Computed values

Ca3Ga3N5 (P-1)
functional: DFT (r2SCAN)
calculated energy gap: 2.25 eV

Sr2CrRuO6 (C2/m)
functional: r2SCAN+SOC
μ<sub>orb</sub> of Cr (spins ∥ b): -0.028 Bohr magnetons

TlScGeBr6 (P312)
functional: r2SCAN+rVV10
valence-band separation E<sub>v1</sub> − E<sub>v2</sub>: 0.92 eV

MoTaS<sub>4</sub> (No. 160)
functional: optB86b-vdW
near-Fermi-level density of states (DOS, window half-width ≈ 0.4 eV): 0.346 states/eV per atom